Computed values

Q: What does GGA-PBEsol give for D023 hafnium trialuminide?
A: The volume of the unit cell (16 atoms) is 268.3 Å³ and the volume per atom is 16.77 Å³.

Q: What does GFN1-xTB (tight binding) give for InGa3Al2P6 (space group Cm)?
A: The volume of the unit cell is 541.1 Å³ and the number of formula units Z is 2.